HfBaOS2 (P4/mmm, #123) by r2SCAN -> Hf quadrupolar coupling magnitude 4942 MHz, highest NQR transition frequency for Hf 1059 MHz, V_zz at the O nucleus -1.97 ×10²¹ V/m², O-site field-gradient asymmetry parameter 0.00, O quadrupolar coupling magnitude 1.22 MHz, highest NQR transition frequency for O 0.366 MHz
SnZnSr2N (P21/m, #11) by r2SCAN+rVV10 -> unscreened intraband plasma energy 2.55 eV, minimum Drude plasma frequency over polarization directions 0.79 eV, lowest plasmon energy 9.43 eV, solar absorptance of an opaque sample 61 %, hyperbolic bandwidth 0.35 eV
Hf (P6/mmm, #191), evaluated at temperature T = 600 K by r2SCAN (remark: metallic, and in good metals electrons carry most of the heat; by r2SCAN, their part is 20 W/(m K) at 300 K; the lattice part leaves out scattering by electrons, so may be too high) -> lattice contribution to the thermal conductivity parallel to a 3.1 W/m·K, κ_L along b 3.1 W/m·K, κ_ph ∥ c 7.4 W/m·K
AuNb3 (P4/nmm, #129), (001) surface by r2SCAN (remark: on (001), O next to Au, H to Au and Nb) -> final-state energy for H2O dissociation onto adjacent sites (r2SCAN) 0.28 eV
HfTiNb4 (P-1) by r2SCAN -> lightness (L*) 80, CIE a* 4, color parameter b* 4, C*_ab 5
MnCo2O6 (P-1, #2) by r2SCAN+U+rVV10 -> hull distance 164 meV/atom, crystal density 4.92 g/cm3
BaNH11B2 (Pnma, #62), (100) surface, 2 H (out of H2B) termination above B (out of H2B) and H, from the bulk band edges by HSE06 -> surface EA 1.14 eV
Mg2Ni3Y3N2 (R-3m, #166) by PBEsol -> DOS within ~0.4 eV of E_F 0.562 states/eV per atom
Ga2Pt5Fe (Cmmm, #65) by r2SCAN -> cell volume per atom 14.7 Å³/atom
SnSiO3 (P2/c, #13), evaluated at temperature T = 600 K by r2SCAN -> κ_L 0.93 W/m·K, lattice thermal conductivity without isotope scattering 0.94 W/m·K, lattice thermal conductivity including grain-boundary scattering (100 nm grains) 0.91 W/m·K, phonon thermal diffusivity 0.38 mm²/s, isochoric volumetric heat capacity 2.47 MJ/(m³ K), heat-capacity-weighted phonon–phonon linewidth in per cent of frequency 7.9
TlRbGe2Cl6 (R3, #146) by PBEsol -> bulk modulus B_0 9 GPa
Ge4SSe3 (P21, #4), Cl dopant on a S site, sublattice concentration 1/4 by rVV10 -> ΔE_sub 0.21 eV